Calculated properties

Within PBEsol on HSE06 bands with spin–orbit coupling, wurtzite BeS (-0.75% biaxial strain in the (11-20) plane) (remark: doubtful) is found to have a mean mobility of electrons over crystal directions at room temperature of 597.0 cm2/V·s, a mean electron mobility in the plane of strain at room temperature of 656.1 cm2/V·s and an electron mobility μ⊥ (perpendicular to the strained plane, T = 300 K) of 478.8 cm2/V·s.